With DFT-r2SCAN, we obtain for As<sub>6</sub>Ga<sub>5</sub>In<sub>3</sub>P<sub>2</sub> in R3m (under 2 GPa) a lowest ω<sub>opt</sub>(Γ) (< 0 if imaginary) of 26.75 cm⁻¹.
Calculations on As<sub>4</sub>Ga<sub>5</sub>InSb<sub>2</sub> in Pmm2 with DFT-HSE06 yield a calculated largest eigenvalue gap in the neighborhood of the Fermi level of 0.583 eV and a calculated energy of the lowest unoccupied state relative to the highest occupied state of 0.583 eV.
With DFT-r2SCAN, we obtain for In<sub>5</sub>Ni<sub>2</sub>Zr<sub>4</sub> in P2/m a C46 of 2.1 GPa.
Calculations on tin-119 Mössbauer spectra of SeSn<sub>2</sub>Te in R-3m with r²SCAN+rVV10 yield a δ(Sn) relative to CaSnO<sub>3</sub> or SnO<sub>2</sub> of 3.59 mm/s, a quadrupole splitting ΔE<sub>Q</sub> of Sn of 0.01 mm/s and an asymmetry parameter η of the Sn EFG tensor of 0.00.